Calculated properties

formula, symmetry, method, result
HfAgCuIn, F-43m, PET-OMAD-S (machine-learned potential), volume of the conventional unit cell (Z = 4) 276.1 Å³; volume per atom 17.26 Å³
La2YAlO6, R-3, GGA-PBEsol, unit cell volume (hexagonal axes) 385.9 Å³; number of formula units Z 3